DFT results

DFT (r2SCAN) gives BaRu4P12 (Im-3, cubic) a states at the Fermi level per eV per atom of its element (Ba 5d) of 0.11, a states at the Fermi level per eV per atom of its element (Ru 4d) of 0.42 and a states at the Fermi level per eV per atom of its element (P 3p) of 0.14.